Calculated properties

tetragonal MnIrGa<sub>2</sub> [P4/mmm] was studied in PET-OMat-S (machine-learned potential), where its unit cell volume (4 atoms) equals 56.37 Å³.